At the r²SCAN+rVV10 level, C$_{10}$H$_{10}$Cl$_{2}$N$_{2}$OS in P-1 shows a per-atom electron population of the occupied N(2p) states of 3.6, an occupied N 2p band centre relative to the VBM of -6.40 eV, a per-atom electron population of the occupied S(3p) states of 4.4, an occupied S 3p band centre relative to the VBM of -1.37 eV, a per-atom electron population of the occupied Cl(3p) states of 5.1 and an occupied Cl 3p band centre relative to the VBM of -2.89 eV.